DFT results

r²SCAN+rVV10 gives AuCu3-type ScIn3 [Pm-3m] a magnetic moment per atom of 0.0 μB/atom.
r²SCAN+rVV10 gives W2NiPt intermetallic [Pmmm, no. 47] (at the lattice parameters of W2RuPt) a density of states N(E) averaged over approximately E_F ± 0.2 eV of 0.839 states/eV per atom and a mean Fermi speed of 3.216 10⁵ m/s.
PBE0 gives the fluorine–oxygen complex (F_O–O_i) in sapphire (aluminum oxide) (remark: the host may rearrange around F_O–O_i(+1)) a pair binding energy (isolated defects minus complex) for F_O^{1+} + O_i^{0} ⇌ (F_O–O_i)^{1+} of 0.44 eV.
r²SCAN+U gives the barium strontium iron oxide BaSrFe4O8 [P-31m, no. 162] a vib. free energy (50 K) of 60 meV/atom, a vib. free energy (100 K) of 57 meV/atom, a vib. free energy (200 K) of 44 meV/atom, a vib. free energy (298 K) of 24 meV/atom, a vib. free energy (600 K) of -77 meV/atom and a vib. free energy (1000 K) of -266 meV/atom.